Simulation summary

[r2SCAN+rVV10] CsIrP (P4/nmm): E_hull = 0.0 meV per atom, cohesive energy (E_coh) = 4.61 eV per atom, electronic DOS g(EF) = 0.34 per eV per atom, unenhanced Sommerfeld coefficient γ = 2.43 mJ/(mol K²), D_calc = 6.39 g/cm3, formation enthalpy with spin-orbit coupling = -0.615 eV per atom
[r2SCAN meta-GGA] MgPd4Ag (Cmmm): E_hull = 30 meV per atom, cohesive energy (E_coh) = 3.81 eV per atom, electronic DOS g(EF) = 0.45 per eV per atom, unenhanced Sommerfeld coefficient γ = 6.30 mJ/(mol K²), D_calc = 10 g/cm3
[r2SCAN meta-GGA] Y2Ru2In (P4/mbm): E_hull = 58 meV per atom, cohesive energy (E_coh) = 5.05 eV per atom, electronic DOS g(EF) = 0.57 per eV per atom, unenhanced Sommerfeld coefficient γ = 6.75 mJ/(mol K²), D_calc = 7.74 g/cm3
[r2SCAN meta-GGA] Mg₃CuZn₂ (Cmmm): E_hull = 81 meV per atom, cohesive energy (E_coh) = 2.06 eV per atom, electronic DOS g(EF) = 0.30 per eV per atom, unenhanced Sommerfeld coefficient γ = 4.20 mJ/(mol K²), D_calc = 4.47 g/cm3
[r2SCAN meta-GGA] NbRh₂Au (Pmmn): E_hull = 28 meV per atom, cohesive energy (E_coh) = 5.59 eV per atom, electronic DOS g(EF) = 0.60 per eV per atom, unenhanced Sommerfeld coefficient γ = 5.68 mJ/(mol K²), D_calc = 13.39 g/cm3, formation enthalpy with spin-orbit coupling = -0.420 eV per atom
[r2SCAN meta-GGA] Rb₃Na₂AgF₉ (C2/m): E_hull = 22 meV per atom, cohesive energy (E_coh) = 3.37 eV per atom, electronic DOS g(EF) = 0.58 per eV per atom, unenhanced Sommerfeld coefficient γ = 20.4 mJ/(mol K²), D_calc = 3.97 g/cm3
[r2SCAN meta-GGA] Mg₂Ag₃Ga₂ (C2/m): E_hull = 37 meV per atom, cohesive energy (E_coh) = 2.63 eV per atom, electronic DOS g(EF) = 0.24 per eV per atom, unenhanced Sommerfeld coefficient γ = 3.92 mJ/(mol K²), D_calc = 6.52 g/cm3
[r2SCAN+rVV10] ZrInBi (P4/nmm): E_hull = 87 meV per atom, cohesive energy (E_coh) = 4.04 eV per atom, electronic DOS g(EF) = 0.43 per eV per atom, unenhanced Sommerfeld coefficient γ = 3.03 mJ/(mol K²), D_calc = 8.97 g/cm3, formation enthalpy with spin-orbit coupling = -0.301 eV per atom
[r2SCAN meta-GGA] Ag₂CuGaS₄ (I4̄): E_hull = 71 meV per atom, cohesive energy (E_coh) = 3.38 eV per atom, electronic DOS g(EF) = 0.81 per eV per atom, unenhanced Sommerfeld coefficient γ = 15.28 mJ/(mol K²), D_calc = 4.81 g/cm3
[r2SCAN meta-GGA] Y2WCrSi2C (Cm): E_hull = 25 meV per atom, cohesive energy (E_coh) = 5.81 eV per atom, electronic DOS g(EF) = 0.27 per eV per atom, unenhanced Sommerfeld coefficient γ = 4.48 mJ/(mol K²), D_calc = 6.79 g/cm3, formation enthalpy with spin-orbit coupling = -0.571 eV per atom
[r2SCAN meta-GGA] HfZrPd (P4/mmm): E_hull = 0.0 meV per atom, cohesive energy (E_coh) = 5.89 eV per atom, electronic DOS g(EF) = 0.57 per eV per atom, unenhanced Sommerfeld coefficient γ = 4.02 mJ/(mol K²), D_calc = 10.6 g/cm3, formation enthalpy with spin-orbit coupling = -0.505 eV per atom
[r2SCAN meta-GGA] Cr₂Pu₃N₆ (I4/mmm): E_hull = 0.0 meV per atom, cohesive energy (E_coh) = 5.37 eV per atom, electronic DOS g(EF) = 0.47 per eV per atom, unenhanced Sommerfeld coefficient γ = 12.1 mJ/(mol K²), D_calc = 11.38 g/cm3, formation enthalpy with spin-orbit coupling = -1.252 eV per atom
[r2SCAN meta-GGA] SrAgSn₃ (Cmcm): E_hull = 54 meV per atom, cohesive energy (E_coh) = 3.21 eV per atom, electronic DOS g(EF) = 0.30 per eV per atom, unenhanced Sommerfeld coefficient γ = 3.50 mJ/(mol K²), D_calc = 6.47 g/cm3, formation enthalpy with spin-orbit coupling = -0.317 eV per atom
[r2SCAN meta-GGA] Cu₃GaF₈ (C2): E_hull = 92 meV per atom, cohesive energy (E_coh) = 3.82 eV per atom, electronic DOS g(EF) = 0.23 per eV per atom, unenhanced Sommerfeld coefficient γ = 6.5 mJ/(mol K²), D_calc = 4.43 g/cm3
[r2SCAN meta-GGA] Hf₂TiZn₅ (I4/mmm): E_hull = 86 meV per atom, cohesive energy (E_coh) = 3.29 eV per atom, electronic DOS g(EF) = 0.35 per eV per atom, unenhanced Sommerfeld coefficient γ = 6.72 mJ/(mol K²), D_calc = 9.50 g/cm3, formation enthalpy with spin-orbit coupling = -0.194 eV per atom
[r2SCAN meta-GGA] Sr₂ScRhO₆ (Fm3̄m): E_hull = 0.0 meV per atom, cohesive energy (E_coh) = 5.59 eV per atom, electronic DOS g(EF) = 0.30 per eV per atom, unenhanced Sommerfeld coefficient γ = 7.0 mJ/(mol K²), D_calc = 5.50 g/cm3